{"formula": "TiFeIrGa", "sg": "F-43m", "xc": "MACE-MPA-0 (machine-learned potential)", "volume of the conventional unit cell (Z = 4) [Å³]": 217.5}